Simulation summary

[r²SCAN+U] Co₈O₂(TeO₆)(AsO₄)₂ [P2₁/c]: formation energy from the elements = -1.38 eV per atom
[OFR2] W₂Si₃C₅ [Imm2] (remark: doubtful: it includes the strain energy of another functional's geometry): formation energy from the elements = 0.31 eV per atom
[r²SCAN+rVV10] ZrSBr [Pmmn]: formation energy from the elements = -1.76 eV per atom
[r²SCAN+rVV10] Ba₆RhAs₂Cl₃ [C2/m]: formation energy from the elements = -1.78 eV per atom
[LDA] niobium palladium silicide (NbPd₅Si) [P4/mmm] (remark: doubtful: it includes the strain energy of another functional's geometry): formation energy from the elements = -0.53 eV per atom
[MACE-MPA-0 (machine-learned potential)] PdNiSb [F-43m]: formation energy from the elements = -0.21 eV per atom
[r²SCAN+rVV10] C₂₀H₁₄Te₂ [C2/c]: formation energy from the elements = 0.06 eV per atom
[r²SCAN+rVV10] Tl₂HgI₂F₂ [C2/m]: formation energy from the elements = -1.22 eV per atom
[r²SCAN+U] Ni5HfO4(BO3)2 [Pnma]: formation energy from the elements = -2.09 eV per atom
[r2SCAN] intermetallic DyZn₃ [Pnma]: formation energy from the elements = -0.41 eV per atom
[r2SCAN] barium terbium zinc oxide (BaTb₂ZnO₅) [Pnma]: formation energy from the elements = -3.17 eV per atom
[r2SCAN] intermetallic CoCu₄NiAl₆ [P2/m]: formation energy from the elements = -0.37 eV per atom
[r2SCAN] Cr2V4Se9 [C2/c]: formation energy from the elements = -0.91 eV per atom
[r2SCAN] niobium rhenium silicide (NbReSi) [P6̄2m]: formation energy from the elements = -0.56 eV per atom
[r2SCAN] RbKF3 [Imma]: formation energy from the elements = -2.36 eV per atom
[r²SCAN+rVV10] Fr3AuI6 [Immm]: formation energy from the elements = -1.07 eV per atom